With DFT (r2SCAN), we obtain for tetragonal Au₂CuTa [P4mm] a real part of the dielectric function at 633 nm of -8.2 and an Im(ε) at 633 nm of 17.
With DFT (r2SCAN), we obtain for tetragonal In₆PtBa [P4/mmm] a real part of the dielectric function at 633 nm of -1.8 and an Im(ε) at 633 nm of 24.
Calculations on Cu4AuZn [P6/mmm] with DFT (r2SCAN) yield a real part of the dielectric function at 633 nm of -13 and an Im(ε) at 633 nm of 7.3.
Calculations on NiIrO4 [I41md] with r²SCAN+U yield a real part of the dielectric function at 633 nm of -0.25 and an Im(ε) at 633 nm of 9.2.
Calculations on rhombohedral Cu₆Ni [R-3m] with DFT (r2SCAN) yield a real part of the dielectric function at 633 nm of -14 and an Im(ε) at 633 nm of 14.
With r²SCAN+rVV10, we obtain for monoclinic ZnAuCs₂O [P2₁/m] a real part of the dielectric function at 633 nm of 4.6 and an Im(ε) at 633 nm of 1.4.
With DFT (r2SCAN), we obtain for Ti4ZnSbN2 [P-6m2] a real part of the dielectric function at 633 nm of -1.4 and an Im(ε) at 633 nm of 21.
Calculations on monoclinic Sb₅Se₅S₂ [C2/m] with r²SCAN+rVV10 yield a real part of the dielectric function at 633 nm of 8.6 and an Im(ε) at 633 nm of 17.
Calculations on trigonal Cu₂LaBaSi₂ [P-3m1] with DFT (r2SCAN) yield a real part of the dielectric function at 633 nm of -2.6 and an Im(ε) at 633 nm of 8.4.
With DFT (r2SCAN), we obtain for Sc5Ru4Hg [P4/mmm] a real part of the dielectric function at 633 nm of 4.6 and an Im(ε) at 633 nm of 12.
With DFT (r2SCAN), we obtain for orthorhombic CuNbGe [Pnma] a real part of the dielectric function at 633 nm of 7.2 and an Im(ε) at 633 nm of 21.
With DFT (r2SCAN), we obtain for tetragonal Mg₃CaBa₂ [P4/mmm] a real part of the dielectric function at 633 nm of -3.6 and an Im(ε) at 633 nm of 12.
With DFT (r2SCAN), we obtain for hexagonal Ni₃Fe [P-6m2] a real part of the dielectric function at 633 nm of -13 and an Im(ε) at 633 nm of 24.
Calculations on BaLa4Se5 [C2/m] with r²SCAN+rVV10 yield a real part of the dielectric function at 633 nm of 0.56 and an Im(ε) at 633 nm of 2.8.
Calculations on tetragonal Sn₃AuPd₄La₂ [P-4m2] with DFT (r2SCAN) yield a real part of the dielectric function at 633 nm of -3.5 and an Im(ε) at 633 nm of 13.
With DFT (r2SCAN), we obtain for tetragonal SnAu₂U [I4/mmm] a real part of the dielectric function at 633 nm of -13 and an Im(ε) at 633 nm of 22.
With DFT (r2SCAN), we obtain for orthorhombic GaCaGe [Pnma] a real part of the dielectric function at 633 nm of 4.5 and an Im(ε) at 633 nm of 20.
Calculations on monoclinic Zn₃Ir₂Sr₂ [C2/m] with DFT (r2SCAN) yield a real part of the dielectric function at 633 nm of -5.7 and an Im(ε) at 633 nm of 13.
Calculations on Ni6Zn5Si [Immm] with DFT (r2SCAN) yield a real part of the dielectric function at 633 nm of -7.8 and an Im(ε) at 633 nm of 14.
With DFT (r2SCAN), we obtain for La3Au4Sn2 [C2/m] a real part of the dielectric function at 633 nm of -1.7 and an Im(ε) at 633 nm of 18.
With DFT (r2SCAN), we obtain for tetragonal In₅RuZr [P4/mmm] a real part of the dielectric function at 633 nm of 5.3 and an Im(ε) at 633 nm of 17.
With DFT (r2SCAN), we obtain for tetragonal Ga₄Rh₅Ni [P4/mmm] a real part of the dielectric function at 633 nm of 1.3 and an Im(ε) at 633 nm of 24.
With r²SCAN+rVV10, we obtain for cubic AlPr₃N [Pm-3m] a real part of the dielectric function at 633 nm of 8.7 and an Im(ε) at 633 nm of 32.
With DFT (r2SCAN), we obtain for tetragonal InY₃ [I4/mmm] a real part of the dielectric function at 633 nm of -6.7 and an Im(ε) at 633 nm of 19.